r²SCAN run on hexagonal SrTa4O11 in P6_322, no. 182 finished: average linear thermal expansion coefficient at 1000 K = 6.3 ppm/K, average linear thermal expansion coefficient at 1300 K = 6.4 ppm/K
r²SCAN run on θ-Al2O3 finished: average linear thermal expansion coefficient at 1300 K = 7.2 ppm/K
r²SCAN run on hexagonal Ir6Sn5B2 in P-62m, no. 189 finished: average linear thermal expansion coefficient at 100 K = 6.3 ppm/K, average linear thermal expansion coefficient at 200 K = 8.1 ppm/K, average linear thermal expansion coefficient at 300 K = 8.7 ppm/K, average linear thermal expansion coefficient at 400 K = 9.0 ppm/K, average linear thermal expansion coefficient at 500 K = 9.2 ppm/K, average linear thermal expansion coefficient at 700 K = 9.4 ppm/K
r2SCAN+U run on Y2Mo2O7 in I41/a finished: average linear thermal expansion coefficient at 1000 K = 11.2 ppm/K, average linear thermal expansion coefficient at 1300 K = 11.3 ppm/K
r2SCAN+rVV10 run on Mo2Se3S in P3m1 finished: average linear thermal expansion coefficient at 100 K = 5.2 ppm/K, average linear thermal expansion coefficient at 200 K = 7.2 ppm/K, average linear thermal expansion coefficient at 300 K = 7.9 ppm/K, average linear thermal expansion coefficient at 400 K = 8.1 ppm/K, average linear thermal expansion coefficient at 500 K = 8.3 ppm/K, average linear thermal expansion coefficient at 700 K = 8.4 ppm/K
r²SCAN run on tetragonal MnPt in P4/mmm, no. 123 finished: average linear thermal expansion coefficient at 1000 K = 11.1 ppm/K, average linear thermal expansion coefficient at 1300 K = 11.2 ppm/K
r²SCAN run on cubic ordered W0.5Mo0.5 in Fd-3m, no. 227 finished: average linear thermal expansion coefficient at 100 K = 2.8 ppm/K, average linear thermal expansion coefficient at 200 K = 4.2 ppm/K, average linear thermal expansion coefficient at 300 K = 4.6 ppm/K, average linear thermal expansion coefficient at 400 K = 4.7 ppm/K, average linear thermal expansion coefficient at 500 K = 4.8 ppm/K, average linear thermal expansion coefficient at 700 K = 4.9 ppm/K
r2SCAN+U run on monoclinic LuWO4 in P2/c, no. 13 finished: average linear thermal expansion coefficient at 1000 K = 8.5 ppm/K, average linear thermal expansion coefficient at 1300 K = 8.6 ppm/K